LaPdIn (P-62m); DFT-r2SCAN; isobaric heat capacity at room temperature: 76.8 J/(mol K); specific heat capacity at room temperature: 0.213 J g⁻¹ K⁻¹; electronic heat capacity: 1.5 J/(mol K)
Sc5Sn3 (P63/mcm); DFT-r2SCAN; isobaric heat capacity at room temperature: 196.0 J/(mol K); specific heat capacity at room temperature: 0.337 J g⁻¹ K⁻¹; electronic heat capacity: 3.2 J/(mol K)
Co7Ir (Fm-3m); DFT-r2SCAN; isobaric heat capacity at room temperature: 191.2 J/(mol K); specific heat capacity at room temperature: 0.316 J g⁻¹ K⁻¹; electronic heat capacity: 4.0 J/(mol K)
GeSiTi2 (P21/m); DFT-r2SCAN; isobaric heat capacity at room temperature: 89.6 J/(mol K); specific heat capacity at room temperature: 0.457 J g⁻¹ K⁻¹; electronic heat capacity: 0.8 J/(mol K)
cubic CoSe2 (Pa-3); DFT-r2SCAN; isobaric heat capacity at room temperature: 72.0 J/(mol K); specific heat capacity at room temperature: 0.332 J g⁻¹ K⁻¹; electronic heat capacity: 0.6 J/(mol K) [observed: heat capacity = 75.6 J/(mol K) (298.15 K, extrapolated from heat capacity measurements)]
N4TaTi3 (Pm-3m); DFT-r2SCAN; isobaric heat capacity at room temperature: 157.6 J/(mol K); specific heat capacity at room temperature: 0.413 J g⁻¹ K⁻¹; electronic heat capacity: 2.4 J/(mol K)
NiAs-type palladium monotelluride (PdTe); DFT-r2SCAN; isobaric heat capacity at room temperature: 51.2 J/(mol K); specific heat capacity at room temperature: 0.219 J g⁻¹ K⁻¹; electronic heat capacity: 0.8 J/(mol K) [observed: heat capacity = 12.23 cal/(mol K) (298 K)]